First-principles data

OsRuRh8 (space group P2/m) / revTPSS / density of states N(E) averaged over approximately E$_{F}$ ± 0.2 eV 1.169 states/eV per atom
Aurivillius-phase SrBi2Ta2O9 (space group Cmc21) / r2SCAN meta-GGA / Bi quadrupolar coupling constant C$_{Q}$ (absolute value) 489 MHz / maximum bismuth nuclear quadrupole resonance (NQR) frequency 80.2 MHz / V$_{zz}$ at the Ta nucleus -9.95 ×10²¹ V/m² / η of the EFG at Ta 0.70 / Ta quadrupolar coupling constant C$_{Q}$ (absolute value) 763 MHz / maximum tantalum nuclear quadrupole resonance (NQR) frequency 155 MHz
ilmenite-type LiNbO3 (space group R-3) / DFT-LDA (remark: doubtful: it includes the strain energy of another functional's geometry) / ΔE (vs. P4mm phase) -54.90 meV per atom
rhombohedral Sc$_{7}$PBr$_{12}$ (space group R$\bar{3}$) / r²SCAN+rVV10 / volume 25.5 A^3/atom
trigonal AgSnGaF$_{6}$ (space group P3) / r²SCAN+rVV10 / volume 13.0 A^3/atom
orthorhombic Sr$_{2}$CoO$_{3}$ (space group Immm) / r2SCAN meta-GGA / calculated band gap E$_{g}$ 0.00 eV
K6AgF12 (space group R-3) / r2SCAN meta-GGA / m(Ag) -0.96 Bohr magnetons
orthorhombic ordered Ga$_{0.8}$Al$_{0.2}$As$_{0.4}$Sb$_{0.6}$ (space group Imm2) / PET-OMat-S (machine-learned potential) / ΔH$_{f}$ -0.21 eV atom⁻¹